AsCCo2Cr4 [P-3m1, no. 164] by HISS => volume of the unit cell 84.51 Å³, number of formula units Z 1